Calculated properties

Calculations on cubic SrZrO$_3$ (100)/tetragonal BaCu$_2$O$_2$ (001) with r2SCAN+rVV10 yield a work of separation of 2.52 J m⁻², a closest atomic contact across the interface of 1.99 Å and an interfacial dipole shift of 0.66 eV.
Calculations on cubic CdF$_2$ (110)/tetragonal Ga$_2$AsP (001) [zincblende (100)], lattice match 4 with r2SCAN+rVV10 yield a work of separation of 1.38 J m⁻², a closest atomic contact across the interface of 1.89 Å and an interfacial dipole shift of -0.581 eV.
With r2SCAN+rVV10, we obtain for cubic FeRh (110)/orthorhombic YSi (010) a work of separation of 2.75 J m⁻², a closest atomic contact across the interface of 2.63 Å and a work function difference (film minus the substrate) of 2.42 eV.
Calculations on orthorhombic MgSiN$_2$ (100)/hexagonal ZnO (10$\bar{1}$0) with r2SCAN+rVV10 yield a work of separation of 3.36 J m⁻², a closest atomic contact across the interface of 1.72 Å and an interfacial dipole shift of -0.0529 eV.
With r2SCAN+rVV10, we obtain for hexagonal TaB$_2$ (0001)/hexagonal WB$_2$ (0001), lattice match 2 a work of separation of 6.50 J m⁻², a closest atomic contact across the interface of 2.35 Å and a work function difference (film minus the substrate) of 1.53 eV.
Calculations on Cmcm HfSi2(010) on P42/nmc HfO2(001) with r2SCAN+rVV10 (remark: this method failed a lab check: work of separation) yield a work of separation of 2.50 J m⁻².
With r2SCAN+rVV10, we obtain for P21/c As2Se3(010) on F-43m GaSb(110) a work of separation of 0.36 J m⁻², a closest atomic contact across the interface of 2.59 Å and an interfacial dipole shift of 0.00 eV.
With r2SCAN+rVV10, we obtain for F-43m ZnSe(110) on P212121 Ag2GeO3(001) a work of separation of 1.16 J m⁻², a closest atomic contact across the interface of 1.90 Å and an interfacial dipole shift of -0.36 eV.
Calculations on Cr (110) on top of S-ended Ti$_2$SC (0001) (211 MAX structure) with r2SCAN+rVV10 yield a work of separation of 3.04 J m⁻², an adhesion work (no more than twice the surface energy of the metal) of 3.04 J m⁻², an equilibrium wetting angle θ$_{eq}$ of 92 degrees and an interfacial separation of 1.95 Å.
With r2SCAN+rVV10, we obtain for cubic Li (100)/W (110) [Im$\bar{3}$m], lattice match 3 a work of separation of 2.39 J m⁻², a closest atomic contact across the interface of 2.74 Å and a work function difference (film minus the substrate) of -1.89 eV.
With r2SCAN+rVV10, we obtain for cubic TiW (100) [bcc (100)]/rhombohedral CdCl$_2$ (0001), lattice match 2 (remark: this method failed a lab check: work of separation) a work of separation of 1.09 J m⁻².
Calculations on hexagonal BaTiSi$_3$O$_9$ (0001)/hexagonal InGaO$_3$ (0001) with r2SCAN+rVV10 yield a work of separation of 2.32 J m⁻², a closest atomic contact across the interface of 1.60 Å and an interfacial dipole shift of -1.29 eV.
Calculations on Ir (111) on top of SiO$_2$ (100) (rutile structure) with r2SCAN+rVV10 (remark: this method failed a lab check: a work of adhesion's change between two substrates) yield a work of separation of 0.40 J m⁻², an adhesion work (no more than twice the surface energy of the metal) of 0.40 J m⁻² and an equilibrium wetting angle θ$_{eq}$ of 150 degrees.
With r2SCAN+rVV10, we obtain for tetragonal CoPt (101)/trigonal SrMg$_2$Bi$_2$ (0001) (remark: this method failed a lab check: work of separation) a work of separation of 1.83 J m⁻².
With r2SCAN+rVV10, we obtain for cubic FeNi$_3$ (100)/cubic MgAu (100) a work of separation of 2.92 J m⁻², a closest atomic contact across the interface of 2.46 Å and a work function difference (film minus the substrate) of -0.11 eV.
With r2SCAN+rVV10, we obtain for cubic AgBr (100)/cubic GeTe (100) a work of separation of 0.727 J m⁻², a closest atomic contact across the interface of 2.84 Å and an interfacial dipole shift of 0.700 eV.
With r2SCAN+rVV10, we obtain for monoclinic SrNb$_2$O$_6$ (010)/cubic GaAs (110) a work of separation of 0.549 J m⁻², a closest atomic contact across the interface of 2.00 Å and an interfacial dipole shift of -1.04 eV.
With r2SCAN+rVV10, we obtain for rhombohedral Ga$_2$O$_3$ (01$\bar{1}$2)/orthorhombic GeAsSe (001) a work of separation of 0.527 J m⁻², a closest atomic contact across the interface of 2.74 Å and an interfacial dipole shift of 0.916 eV.
Calculations on rhombohedral MgPSe$_3$ (0001)/rhombohedral Sb$_2$Te$_3$ (0001) with r2SCAN+rVV10 yield a work of separation of 0.220 J m⁻², a closest atomic contact across the interface of 3.72 Å and an interfacial dipole shift of -0.0468 eV.
Calculations on orthorhombic ZrGe$_2$ (021)/hexagonal Zr$_5$Al$_3$C (10$\bar{1}$0) with r2SCAN+rVV10 yield a work of separation of 2.63 J m⁻², a closest atomic contact across the interface of 2.34 Å and a work function difference (film minus the substrate) of 0.0139 eV.
With r2SCAN+rVV10, we obtain for Fm-3m ScS(100) on P4/nmm Ta2Se(001) a work of separation of 0.579 J m⁻², a closest atomic contact across the interface of 3.05 Å and a work function difference (film minus the substrate) of -1.01 eV.
With r2SCAN+rVV10, we obtain for P-6m2 MoP(10-10) on P-421m AgYTe2(001) (remark: this method failed a lab check: work of separation) a work of separation of 0.74 J m⁻².
Calculations on Fm-3m KF(100) on I4/mmm Rb2HgO2(110), fit 2 with r2SCAN+rVV10 yield a work of separation of 0.274 J m⁻², a closest atomic contact across the interface of 2.88 Å and an interfacial dipole shift of -0.0959 eV.
With r2SCAN+rVV10, we obtain for P-3m1 MgO2H2(0001) on P-3m1 BaMg2Bi2(0001), fit 2 a work of separation of 0.505 J m⁻², a closest atomic contact across the interface of 2.07 Å and an interfacial dipole shift of -2.55 eV.
Calculations on P63/mmc InSe(0001) on P-3m1 SnS2(0001) with r2SCAN+rVV10 yield a work of separation of 0.20 J m⁻², a closest atomic contact across the interface of 3.49 Å and an interfacial dipole shift of 0.00 eV.
Calculations on cubic GaAs (111)B/orthorhombic RuGa$_2$ (001) with r2SCAN+rVV10 yield a work of separation of 1.55 J m⁻², a closest atomic contact across the interface of 2.39 Å and an interfacial dipole shift of -0.11 eV.
Calculations on Pt (001) on top of Pt$_2$Si (100) (ThH2 structure) with r2SCAN+rVV10 yield a work of separation of 3.85 J m⁻², an adhesion work (no more than twice the surface energy of the metal) of 3.85 J m⁻², an equilibrium wetting angle θ$_{eq}$ of 57 degrees and an interfacial separation of 1.95 Å.
With r2SCAN+rVV10, we obtain for cubic MgPd (110)/hexagonal BN (0001) (remark: this method failed a lab check: work of separation) a work of separation of 0.369 J m⁻².
With r2SCAN+rVV10, we obtain for Pm-3m BaZrO3(100) on P41212 TeO2(101) a work of separation of 1.22 J m⁻², a closest atomic contact across the interface of 2.03 Å and an interfacial dipole shift of -0.482 eV.
Calculations on orthorhombic BaTiO₃(010) deposited on LaCrO₃(100) with r2SCAN+rVV10 yield a work of separation of 3.32 J m⁻², a closest atomic contact across the interface of 1.97 Å and an interfacial dipole shift of -0.04 eV.
Calculations on orthorhombic AuSn$_4$ (010)/rhombohedral Ni$_3$S$_2$ (10$\bar{1}$1) with r2SCAN+rVV10 yield a work of separation of 0.98 J m⁻², a closest atomic contact across the interface of 2.51 Å and a work function difference (film minus the substrate) of -0.53 eV.
Calculations on Ir (111) on top of Mo$_2$C (111) (ζ-Fe2N structure) with r2SCAN+rVV10 (remark: this method failed its lab check) yield a work of separation of 4.23 J m⁻², an adhesion work (no more than twice the surface energy of the metal) of 4.23 J m⁻² and an equilibrium wetting angle θ$_{eq}$ of 63 degrees.